* monoclinic Hf5C4Bi3 (C2/m, no. 12): DFT-r2SCAN density 11.56 g/cm³, energy above competing phases 54 meV/atom, cohesive energy 6.53 eV/atom, states at Fermi level 0.22 per eV per atom
* tetragonal zinc iodide (P-4m2, no. 115): DFT-r2SCAN density 4.61 g/cm³, cohesive energy 2.03 eV/atom [experiment: ZnI2 (I41/acd): cohesive energy = 1.83 eV per atom; ZnI2 (hexagonal): density = 4.74 g/cm³]
* monoclinic Nb3Te2I4 (C2/m, no. 12): r2SCAN+D4 density 6.38 g/cm³, energy above competing phases 17 meV/atom, states at Fermi level 0.17 per eV per atom
* tetragonal W8Al (I4/mmm, no. 139): DFT-r2SCAN density 17.47 g/cm³, mean distance to the nearest neighbour 2.707 Å, lattice constant a 9.502 Å, lattice constant c 3.154 Å, mean distance from the Al site to its 8 nearest neighbours 2.768 Å